KAgC$_2$N$_2$ [No. 166] | DFT (LDA) | unit cell volume (hexagonal axes, Z = 3) 360.9 Å³ | volume per atom 20.05 Å³